Simulation summary

crystal & symmetry & functional & remark & result \\
\hline
TiMoGe2Si2 & C2 & GGA-PBEsol & - & cell volume V (Z = 2) 172.3 Å³; volume per atom 14.36 Å³ \\
Y2Sc8AlGaN12 & Cm, No. 8 & GGA-PBEsol & doubtful: it relaxed to a cell whose proportions differ from the given one's by over 8% & unit-cell volume 541.1 Å³; number of formula units Z 2 \\